First-principles data

Compound & Space group & experimental value & Functional & Remark & Result \\
\hline
Pb2HIO6 & P1 & - & r2SCAN & - & energy above hull 23 meV/atom; cohesive energy 3.46 eV/atom; density 7.44 g/cm³; formation energy with spin-orbit coupling -0.756 eV/atom \\
Cs3Tl2I3Br2 & I4/mmm & - & r2SCAN+rVV10 & - & energy above hull 140 meV/atom; cohesive energy 2.77 eV/atom; density 4.15 g/cm³; formation energy with spin-orbit coupling -1.296 eV/atom \\
CuPd3F9 & Cc & - & r2SCAN & - & energy above hull 136 meV/atom; cohesive energy 3.25 eV/atom; density 4.82 g/cm³ \\
cubic double perovskite Sr2ZnWO6 & - & - & r2SCAN & - & energy above hull 12 meV/atom; cohesive energy 5.70 eV/atom; density 6.90 g/cm³; formation energy with spin-orbit coupling -2.691 eV/atom \\
Na2TlScBr6 & R3 & - & r2SCAN+rVV10 & - & energy above hull 39 meV/atom; cohesive energy 3.43 eV/atom; density 4.17 g/cm³; formation energy with spin-orbit coupling -1.642 eV/atom \\
CaCr2O7 & P2_1 & - & r2SCAN & - & energy above hull 41 meV/atom; cohesive energy 5.04 eV/atom; density 2.49 g/cm³ \\
NaTm(SO4)2 & P2_1/m & - & r2SCAN & 4f levels left out & energy above hull 0.0 meV/atom; density 4.28 g/cm³ \\
CaCe2S2F4 & I4/mmm & - & r2SCAN & - & energy above hull 0.0 meV/atom; cohesive energy 5.82 eV/atom; density 5.05 g/cm³ \\
Ba2ReH7 & Fmm2 & - & r2SCAN & - & energy above hull 0.0 meV/atom; cohesive energy 3.30 eV/atom; density 5.38 g/cm³; formation energy with spin-orbit coupling -0.499 eV/atom \\
FrH2PO2 & Pnma & - & r2SCAN & - & energy above hull 19 meV/atom; density 4.07 g/cm³; formation energy with spin-orbit coupling -1.411 eV/atom \\
La8IrCu2 & C2/m & - & r2SCAN & - & energy above hull 44 meV/atom; cohesive energy 4.43 eV/atom; density 6.69 g/cm³; formation energy with spin-orbit coupling -0.206 eV/atom \\
CaFe3O(PO4)3 & P2_1/m & - & r2SCAN+U & - & energy above hull 0.0 meV/atom; density 3.52 g/cm³ \\
Cs2PdBi2 & Cmcm & - & r2SCAN+rVV10 & - & energy above hull 0.0 meV/atom; cohesive energy 2.73 eV/atom; density 6.58 g/cm³; formation energy with spin-orbit coupling -0.503 eV/atom \\
NaMgSbSe3 & P2_1/m & - & r2SCAN+rVV10 & - & energy above hull 34 meV/atom; cohesive energy 3.27 eV/atom; density 4.76 g/cm³; formation energy with spin-orbit coupling -0.952 eV/atom \\
MnAmTeO6 & C2/c & - & r2SCAN+U & - & energy above hull 0.0 meV/atom; density 7.31 g/cm³; formation energy with spin-orbit coupling -2.105 eV/atom \\
Ca4Si3O9(OH)2 & Ama2 & Ca4Si3O9(OH)2 (foshagite, P-1): density = 2.736 g/cm³ (calculated from X-ray cell) & r2SCAN & - & energy above hull 1 meV/atom; cohesive energy 5.88 eV/atom; density 2.90 g/cm³ \\
Sr3O2Cl2 & C2/m & - & r2SCAN+rVV10 & - & energy above hull 88 meV/atom; cohesive energy 4.96 eV/atom; density 3.59 g/cm³ \\
RaBi6O4(PO4)4 & P-1 & - & r2SCAN & - & energy above hull 0.0 meV/atom; cohesive energy 4.83 eV/atom; density 7.24 g/cm³; formation energy with spin-orbit coupling -1.977 eV/atom \\
CdBeTe2 & P-4m2 & - & r2SCAN+rVV10 & - & energy above hull 57 meV/atom; cohesive energy 2.99 eV/atom; density 5.57 g/cm³; formation energy with spin-orbit coupling -0.423 eV/atom \\
LiCaNpN3 & P2_1/m & - & r2SCAN & - & energy above hull 82 meV/atom; cohesive energy 4.91 eV/atom; density 6.33 g/cm³; formation energy with spin-orbit coupling -1.221 eV/atom \\
C12H18O5 & Pc & - & r2SCAN+rVV10 & - & energy above hull 170 meV/atom; cohesive energy 4.61 eV/atom; density 1.40 g/cm³ \\
ordered Cs1.5K0.5Te & P-4m2 & - & r2SCAN+rVV10 & - & energy above hull 56 meV/atom; cohesive energy 2.58 eV/atom; density 3.49 g/cm³; formation energy with spin-orbit coupling -1.204 eV/atom \\
Ba3Fe2RhO9 & P-3m1 & - & r2SCAN+U & - & energy above hull 15 meV/atom; density 6.53 g/cm³ \\
MgMn2O4 & I41/a & - & r2SCAN+U & - & energy above hull 18 meV/atom; density 4.35 g/cm³ \\
PuSbCl6 & R-3 & - & r2SCAN+rVV10 & - & energy above hull 93 meV/atom; cohesive energy 3.51 eV/atom; density 4.25 g/cm³; formation energy with spin-orbit coupling -1.694 eV/atom \\
RbAgAuCl6 & P1 & - & r2SCAN+rVV10 & - & energy above hull 80 meV/atom; cohesive energy 2.64 eV/atom; density 3.98 g/cm³; formation energy with spin-orbit coupling -0.907 eV/atom \\
Li2Hf(BO3)2 & P-3 & - & r2SCAN+rVV10 & - & energy above hull 98 meV/atom; cohesive energy 6.45 eV/atom; density 4.44 g/cm³; formation energy with spin-orbit coupling -2.849 eV/atom \\
Ruddlesden-Popper Ba3Zr2S7 & P4_2/mnm & - & r2SCAN+rVV10 & - & energy above hull 0.0 meV/atom; cohesive energy 5.56 eV/atom; density 4.26 g/cm³ \\
C15H11BF2N2 & C2/c & - & r2SCAN+rVV10 & - & energy above hull 201 meV/atom; cohesive energy 5.40 eV/atom; density 1.47 g/cm³ \\
CoS2 & Pnma & CoS2 (Pa-3): density = 4.8213 g/cm³ (300 K) & r2SCAN & - & energy above hull 34 meV/atom; cohesive energy 3.97 eV/atom; density 4.68 g/cm³ \\
Rb3HIBr & C2/m & - & r2SCAN+rVV10 & - & energy above hull 51 meV/atom; cohesive energy 2.57 eV/atom; density 3.29 g/cm³; formation energy with spin-orbit coupling -1.268 eV/atom \\
Cs2HgTiS4 & Fddd & - & r2SCAN+rVV10 & - & energy above hull 11 meV/atom; cohesive energy 3.73 eV/atom; density 4.19 g/cm³; formation energy with spin-orbit coupling -1.300 eV/atom \\